{"compound": "Cs8As2Te", "space_group": "#71", "method": "r2SCAN+SOC", "energy separation of the spin-split valence bands [meV]": 0.00, "valence-band linear Rashba/Dresselhaus spin-splitting coefficient [eV Å]": 0.00, "SOC-induced conduction-band spin splitting [meV]": 0.00, "spin-splitting coefficient αCB [eV Å]": 0.00}
{"compound": "Rb2Ce3S6", "space_group": "#12", "method": "r2SCAN+rVV10", "formation energy per atom [eV/atom]": -2.1}